First-principles data

[HSE06 with r2SCAN's spin-orbit shift] HfSe3/InSe bilayer: calculated band gap Eg of InSe = 2.39 eV, calculated band gap Eg of HfSe3 = 1.05 eV
[DFT-r2SCAN] Sc4SbS2 (Cmcm), (130) surface (remark: on (130), with the saddle 0.50 eV below the gas): dissociative adsorption barrier of gas-phase NH3 (r2SCAN) = 0.00 eV